According to PBE+D3(BJ), 3C-SiC (uniaxial strain ε = -2% along [110]) has a strain energy of 6.299 meV atom⁻¹ and a σ (uniaxial, tension positive) of -10.01 GPa. According to r²SCAN+rVV10, AlLiS2 (I-42d) has an enthalpy of formation of -1.5 eV atom⁻¹. According to r²SCAN, hexagonal ReB2 (under 8 GPa pressure) has a resistivity ρ at 300 K of 6 uOhm cm. At the r²SCAN level, FeTc2B2 (P4/mbm) shows a theoretical bandgap of 0.0 eV. According to MACE-MPA-0+D3(BJ) (machine-learned potential), CaSrSn2O6 (Amm2) has a mean atomic volume of 14 A^3/atom. According to HSE06+D3, Pb5Sr3TeBr14 (Imm2) has a theoretical min. direct gap of 2.80 eV and a ρ of 6.15 g/cm³. At the PBE+D3(BJ) level, a 2D slab of 3R-MoS2 (R3m) (2 layers thick) shows a cleaving energy of 0.5 J m⁻². At the r²SCAN level, MgLi3NCl2 (R3m) shows a mean atomic volume of 15 A^3/atom.